crystal  symmetry  theory  remark  result
TiIrSiO6  P42nm  r2SCAN+U  -  D_calc 6.99 g cm⁻³; formation energy ΔE_cp relative to the most competing phases 126 meV per atom
a-Si0.82Y0.18O1.663N0.164  -  a learned potential  -  mass density ρ_m 2.805 g cm⁻³; number density 70.329 atoms/nm³; mean cation co-ordination number 4.376
TiV4AlC2  P-6m2  r2SCAN  -  D_calc 5.181 g cm⁻³; average nearest-neighbor distance 2.208 angstrom; lattice parameter along the a axis 2.882 angstrom; unit cell dimension c 13.49 angstrom; avg. NN distance at the V site (3 neighbors) 2.015 angstrom
Nd3SrN  Pm-3m, no. 221  PBEsol  -  D_calc 6.749 g cm⁻³; average nearest-neighbor distance 2.753 angstrom; lattice parameter along the a axis 5.085 angstrom; avg. NN distance at the Sr site (12 neighbors) 3.595 angstrom
MgTi3C2N2  P-3m1, no. 164  r2SCAN  -  D_calc 4.59 g cm⁻³; formation energy ΔE_cp relative to the most competing phases 20 meV per atom; cohesive energy 6.33 eV per atom; Fermi-level density of states 0.07 per eV per atom
Mo3Sb4AsTe2  I4/mmm  r2SCAN+rVV10  -  D_calc 8.56 g cm⁻³; formation energy ΔE_cp relative to the most competing phases 23 meV per atom; cohesive energy 3.89 eV per atom
SiB2  P6/mmm, no. 191  r2SCAN  -  D_calc 3.08 g cm⁻³; formation energy ΔE_cp relative to the most competing phases 686 meV per atom; cohesive energy 5.04 eV per atom; Fermi-level density of states 0.17 per eV per atom
AgAlSnS4  I-4, no. 82  r2SCAN+rVV10  -  D_calc 3.84 g cm⁻³; formation energy ΔE_cp relative to the most competing phases 39 meV per atom; cohesive energy 3.94 eV per atom
antiperovskite Sc3InN  Pm-3m, no. 221  r2SCAN+rVV10  -  D_calc 5.00 g cm⁻³; cohesive energy 5.33 eV per atom; Fermi-level density of states 0.468 per eV per atom
La2Ir9B6  P6/mmm, no. 191  r2SCAN  -  D_calc 14.29 g cm⁻³; formation energy ΔE_cp relative to the most competing phases -64 meV per atom; cohesive energy 7.06 eV per atom; Fermi-level density of states 0.22 per eV per atom
Cs4AuInSn3  Cc, no. 9  r2SCAN  -  D_calc 5.08 g cm⁻³; formation energy ΔE_cp relative to the most competing phases -5 meV per atom; cohesive energy 2.43 eV per atom
SrCdSi  I-4m2  r2SCAN  -  D_calc 4.737 g cm⁻³; average nearest-neighbor distance 2.809 angstrom; lattice parameter along the a axis 4.522 angstrom; unit cell dimension c 15.64 angstrom; avg. NN distance at the Cd site (3 neighbors) 2.679 angstrom
GdPd2Ag  P4/mmm, no. 123  r2SCAN  -  D_calc 10.91 g cm⁻³; formation energy ΔE_cp relative to the most competing phases 33 meV per atom; cohesive energy 4.41 eV per atom; Fermi-level density of states 0.34 per eV per atom
CsBa3(CN2)(N3)F4  P21212, no. 18  r2SCAN+rVV10  -  D_calc 4.43 g cm⁻³; formation energy ΔE_cp relative to the most competing phases 53 meV per atom; cohesive energy 5.16 eV per atom
amorphous As32Si25Te43  -  r2SCAN+rVV10  a learned potential made the glass  material density 4.544 g cm⁻³; Young's modulus (Y) 22.532 GPa; average number of nearest neighbors per atom 2.823; bond length averaged over all bonds 2.518 angstrom; E_form 0.050 eV per atom
La2Ga2AlAs5  I-4m2, no. 119  r2SCAN  -  D_calc 4.728 g cm⁻³; average nearest-neighbor distance 2.588 angstrom; lattice parameter along the a axis 4.226 angstrom; unit cell dimension c 32.20 angstrom; avg. NN distance at the La site (4 neighbors) 2.907 angstrom